compound, symmetry, functional, result
LiOH·H2O, C2/m, r2SCAN with spin–orbit coupling, spin splitting of the valence band 0.00 meV; valence-band spin-splitting constant 0.00 eV Å; spin splitting of the conduction band 0.00 meV; conduction-band spin-splitting constant α 0.00 eV Å
Ag3Cl2F, I4/mmm, r2SCAN with spin–orbit coupling, spin splitting of the valence band 0.00 meV; valence-band spin-splitting constant 0.00 eV Å; spin splitting of the conduction band 0.00 meV; conduction-band spin-splitting constant α 0.00 eV Å
BPSe4, I-4, r2SCAN with spin–orbit coupling, spin splitting of the valence band 27 meV; valence-band spin-splitting constant 0.42 eV Å; spin splitting of the conduction band 0.00 meV; conduction-band spin-splitting constant α 0.07 eV Å
Rb5PaO5, C2/c, r2SCAN with spin–orbit coupling, spin splitting of the valence band 0.00 meV; valence-band spin-splitting constant 0.00 eV Å; spin splitting of the conduction band 0.00 meV; conduction-band spin-splitting constant α 0.00 eV Å
rubidium hexacyanocobaltate(III), P21/c, r2SCAN with spin–orbit coupling, spin splitting of the valence band 0.00 meV; valence-band spin-splitting constant 0.00 eV Å; spin splitting of the conduction band 0.00 meV; conduction-band spin-splitting constant α 0.00 eV Å
Li2PbTa2O7, I4/mmm, r2SCAN with spin–orbit coupling, spin splitting of the valence band 0.00 meV; valence-band spin-splitting constant 0.00 eV Å; spin splitting of the conduction band 0.00 meV; conduction-band spin-splitting constant α 0.00 eV Å
Cs4AgBr2Cl, P2/m, r2SCAN with spin–orbit coupling, spin splitting of the valence band 0.00 meV; valence-band spin-splitting constant 0.00 eV Å; spin splitting of the conduction band 0.00 meV; conduction-band spin-splitting constant α 0.00 eV Å
C16H20O, P21, r2SCAN with spin–orbit coupling, spin splitting of the valence band 0.00 meV; spin splitting of the conduction band 0.00 meV
TlSrVO4, P212121, r2SCAN with spin–orbit coupling, spin splitting of the valence band 2 meV; spin splitting of the conduction band 30 meV; conduction-band spin-splitting constant α 0.23 eV Å
WMoSeS3, P3m1, r2SCAN with spin–orbit coupling, spin splitting of the valence band 0.00 meV; spin splitting of the conduction band 3 meV
Tl3OI, P63/mmc, r2SCAN with spin–orbit coupling, spin splitting of the valence band 0.00 meV; valence-band spin-splitting constant 0.00 eV Å; spin splitting of the conduction band 0.00 meV; conduction-band spin-splitting constant α 0.00 eV Å
C11H11BrO2S, P-1, r2SCAN with spin–orbit coupling, spin splitting of the valence band 0.00 meV; valence-band spin-splitting constant 0.00 eV Å; spin splitting of the conduction band 0.00 meV; conduction-band spin-splitting constant α 0.00 eV Å
Rb2BeGeBr6, R3, r2SCAN with spin–orbit coupling, spin splitting of the valence band 17 meV; spin splitting of the conduction band 0.00 meV; conduction-band spin-splitting constant α 0.06 eV Å
CsAgTiO3, C2/c, r2SCAN with spin–orbit coupling, spin splitting of the valence band 0.00 meV; valence-band spin-splitting constant 0.00 eV Å; spin splitting of the conduction band 0.00 meV; conduction-band spin-splitting constant α 0.00 eV Å
GaP2O6F, C2/c, r2SCAN with spin–orbit coupling, spin splitting of the valence band 0.00 meV; valence-band spin-splitting constant 0.00 eV Å; spin splitting of the conduction band 0.00 meV; conduction-band spin-splitting constant α 0.00 eV Å
Li2Mg3Cl8, C2/m, r2SCAN with spin–orbit coupling, spin splitting of the valence band 0.00 meV; valence-band spin-splitting constant 0.00 eV Å; spin splitting of the conduction band 0.00 meV; conduction-band spin-splitting constant α 0.00 eV Å
lithium orthogermanate, Cmcm, r2SCAN with spin–orbit coupling, spin splitting of the valence band 0.00 meV; valence-band spin-splitting constant 0.00 eV Å; spin splitting of the conduction band 0.00 meV; conduction-band spin-splitting constant α 0.00 eV Å
Cs2CuAuF8, Immm, r2SCAN with spin–orbit coupling, spin splitting of the valence band 0.00 meV; valence-band spin-splitting constant 0.00 eV Å; spin splitting of the conduction band 0.00 meV; conduction-band spin-splitting constant α 0.00 eV Å
CaOBr2, Cm, r2SCAN with spin–orbit coupling, spin splitting of the valence band 6 meV; valence-band spin-splitting constant 0.14 eV Å; spin splitting of the conduction band 4 meV; conduction-band spin-splitting constant α 0.06 eV Å
Ba6Sc2Al4O15, P2/c, r2SCAN with spin–orbit coupling, spin splitting of the valence band 0.00 meV; valence-band spin-splitting constant 0.00 eV Å; spin splitting of the conduction band 0.00 meV; conduction-band spin-splitting constant α 0.00 eV Å
In4S3, Pnnm, r2SCAN with spin–orbit coupling, spin splitting of the valence band 0.00 meV; valence-band spin-splitting constant 0.00 eV Å; spin splitting of the conduction band 0.00 meV; conduction-band spin-splitting constant α 0.00 eV Å
Rb2YbMgSb2, P-4m2, r2SCAN with spin–orbit coupling, spin splitting of the valence band 30 meV; spin splitting of the conduction band 0.00 meV; conduction-band spin-splitting constant α 0.08 eV Å
BaCdIn2Cl6, R-3, r2SCAN with spin–orbit coupling, spin splitting of the valence band 0.00 meV; valence-band spin-splitting constant 0.00 eV Å; spin splitting of the conduction band 0.00 meV; conduction-band spin-splitting constant α 0.00 eV Å
Cs2Sr(N3)4, Cmcm, r2SCAN with spin–orbit coupling, spin splitting of the valence band 0.00 meV; valence-band spin-splitting constant 0.00 eV Å; spin splitting of the conduction band 0.00 meV; conduction-band spin-splitting constant α 0.00 eV Å